MgSc2Fe in P4/mmm, no. 123, (001) biaxial strain, ε = -2%
functional: DFT (PBEsol)
average volume per atom: 18.6 Å^3/atom